Formula & Symmetry & System & Theory & Remark & Result \\
\hline
chalcopyrite CdSnP2 & I-42d & Cd migration by the vacancy mechanism, charge: 2, path: the easiest & r²SCAN+rVV10 on a learned potential's paths & - & migration barrier E$_m$ 1.08 eV \\
palladium thiophosphate & P-3m1 & palladium vacancy ($\mathrm{V_{Pd}}$) diffusion, ion charge: 2, path: the easiest & HSE06 on a learned potential's paths & - & migration barrier E$_m$ 1.54 eV \\
bixbyite scandium oxide & Ia-3 & interstitial gold ($\mathrm{Au_{i}}$) diffusion, charge state +1 & DFT (r2SCAN) & - & migration barrier in all three dimensions 1.27 eV \\
β-gallium oxide & - & interstitial germanium ($\mathrm{Ge_{i}}$) diffusion, charge state +2 & DFT (r2SCAN) & this method missed its lab check & energy barrier to migration along [0 1 0] 0.80 eV \\
GaAs & - & Li migration by the interstitial mechanism, zinc-blende, charge +1 & RPA+ on HSE06's orbitals & - & migration energy for three-dimensional diffusion 0.54 eV \\
Y3Al5O12 & Ia-3d & Ni migration by the interstitial mechanism, garnet, charge 0 & DFT (r2SCAN) & - & migration barrier in all three dimensions 0.64 eV \\
4H-silicon carbide & - & interstitial boron ($\mathrm{B_{i}}$) diffusion, charge state +3 & RPA+ on HSE06's orbitals & this method missed its lab check & E$_m$ in the (0 0 1) plane 1.44 eV \\
rutile germanium dioxide & P4$_2$/mnm & interstitial lanthanum ($\mathrm{La_{i}}$) diffusion, charge state +3 & hybrid DFT (HSE06) & r2SCAN's barrier changed by -0.31 eV from the smaller supercell to the larger, so it may not be converged in the cell's size; In r2SCAN a form with the displaced host atom further from the guest, or the host further rearranged, lies up to 0.1 eV below the lowest compact form & migration barrier in all three dimensions 2.27 eV \\
ordered crystalline IGZO & - & interstitial iron ($\mathrm{Fe_{i}}$) diffusion, charge state +3, unpaired electrons: 5 & DFT (r2SCAN) & this method missed its lab check & energy barrier to migration along [0 1 0] 1.21 eV \\
Ge & Fd-3m & B migration by the interstitial mechanism, diamond-cubic, charge +1 & DFT (r2SCAN) & - & migration barrier in all three dimensions 0.54 eV \\
gadolinium stannate & Fd-3m & oxygen vacancy ($\mathrm{V_{O}}$) diffusion, ion charge: -2, path: the easiest & r²SCAN on a learned potential's paths & - & migration barrier E$_m$ 0.82 eV \\
ZnSe & F-43m & C migration by the interstitial mechanism, zinc-blende, charge +2 & hybrid DFT (HSE06) & - & migration barrier in all three dimensions 0.80 eV \\